Computed values

crystal & space group & method & remark & E$_{form}$ [eV per atom] \\
\hline
K6OS2 & P21/c & r2SCAN+rVV10 & - & -1.2 \\
MgAl$_2$Se$_4$ & Pm, no. 6 & r2SCANh & - & -1.1 \\
Ce$_2$Al$_3$Ge$_4$ & Cmce, no. 64 & r2SCAN meta-GGA & - & -0.5 \\
Ti$_3$Cu$_2$Zn & P4/mmm, no. 123 & r2SCAN meta-GGA & - & -0.1 \\
Sc$_2$TiGaO & P4/mmm, no. 123 & DFT-LDA & doubtful: it includes the strain energy of another functional's geometry & -1.6 \\
CaLaCo$_4$P$_4$ & P4/mmm, no. 123 & HSE06 hybrid DFT & doubtful: it includes the strain energy of another functional's geometry & -0.8 \\
YMg$_2$Sn$_2$ & P4/mmm, no. 123 & r2SCAN meta-GGA & - & -0.4 \\
NiC & Cmcm, no. 63 & r2SCAN+rVV10 & - & 0.8 \\
MgSiF6 & R-3 & r2SCAN meta-GGA & - & -3.6 \\
RbCuGaF6 & P312 & rev-vdW-DF2 & doubtful: it includes the strain energy of another functional's geometry & -2.4 \\
GeAs$_2$O$_5$ & Pnma, no. 62 & r2SCAN+rVV10 & - & -1.3 \\
ordered Ta$_{0.25}$Nb$_{0.75}$Mo & Pmmm, no. 47 & r2SCAN meta-GGA & - & -0.1 \\
Ta3Mo2Os & P-3m1 & r2SCAN meta-GGA & - & -0.4 \\
NbAu$_4$Zn & P4/mmm, no. 123 & r2SCAN meta-GGA & - & -0.2 \\
Ca$_3$Pd$_6$Bi$_5$ & Immm, no. 71 & r2SCAN meta-GGA & - & -0.6 \\
LiGeSbTe$_3$ & P3m1, no. 156 & HSE06 hybrid DFT & - & -0.3 \\